Calculated properties

UCr2Na2Se6 (C2/m); r2SCAN meta-GGA; absolute value of the spin moment μS at the Cr site (SOC included): 2.99 μ_B; absolute value of the spin moment μS at the U site (SOC included): 1.85 μ_B; net spin moment with SOC: 7.90 μB per formula unit
CoFeB (Fmmm), double counting: fixed, bands: r2scan, kelvin: 300; r²SCAN+DMFT at 300 K with a fixed double counting, paramagnetic; PM-state E_gap (DMFT): 0.0 eV; largest long-lived local moment along one axis in paramagnetic DMFT: 0.80 μ_B; largest instantaneous local magnetic moment along one axis from DMFT: 1.95 μ_B
IrTmTe (F-43m); r²SCAN+rVV10; calculated density: 12.21 g/cm^3; energy above the convex hull of competing phases: 174 meV/atom; DOS at the Fermi level: 0.02 per eV per atom
CaGa4O7(100) on rhombohedral MoS2(0001); r²SCAN+rVV10 with HSE06 band edges; band offset VBM(CaGa4O7) − VBM(MoS2): -1.47 eV; band offset CBM(CaGa4O7) − CBM(MoS2): 1.60 eV